* Si$_{4}$SnGe$_{3}$ [Fmm2]: GFN1-xTB (tight binding) volume of the conventional unit cell 760.6 Å³, number of formula units Z 4
* In$_{2}$GaSe$_{3}$ [C2/m]: vdW-DF2 volume of the conventional unit cell 764.2 Å³, number of formula units Z 4
* In$_{5}$P$_{3}$As$_{2}$ [Imm2]: PBEsol volume of the conventional unit cell (20 atoms) 529.2 Å³
* CdZn$_{3}$S$_{4}$ [Pmm2]: PBEsol volume of the conventional unit cell (8 atoms) 163.7 Å³
* VTiGe$_{4}$ [C2/m]: PBEsol volume of the conventional unit cell 179.9 Å³, number of atoms in the cell 12
* SrCO3 [Pnma]: PBEsol+D3(BJ) (remark: doubtful: it relaxed to a cell whose proportions differ from the given one's by over 8%) volume of the conventional unit cell (20 atoms) 272.5 Å³
* Th$_{3}$MnSb$_{4}$N$_{2}$ [P4/nmm]: r2SCAN volume of the conventional unit cell 490.6 Å³, number of atoms in the cell 20, volume per atom 24.53 Å³
* NbVF$_{6}$ [I4/mmm]: r2SCAN volume of the conventional unit cell (Z = 2) 259.7 Å³